Calculated properties

formula  symmetry  functional  remark  result  experiment
rhombohedral Mg4Pt3  R-3m  r²SCAN  -  lightness in the CIE L*a*b* color space 84; CIE a* 2; CIE b* 1; C* (CIELAB color) 2  -
cubic La4PdAl12  Im-3m  r²SCAN  metallic, and in good metals electrons carry most of the heat  B/G 1.28; P-wave velocity VP 5.79 km s⁻¹; S-wave velocity VS 3.58 km s⁻¹; average sound velocity 3.95 km s⁻¹; TD 427 K; minimal lattice thermal conductivity (k_min) 0.95 W m⁻¹ K⁻¹  -
monoclinic C6H15N3O7  P21  LAK  -  calculated energy band gap 4.33 eV  -
monoclinic NH4MnCl3  P21/c  r²SCAN+U+rVV10  -  formation energy relative to the convex hull 0.0 meV atom⁻¹; crystal density 2.25 g/cm³  NH4MnCl3 (cubic perovskite, Pm-3m): density = 2.35 g/cm³ (298 K, pycnometry)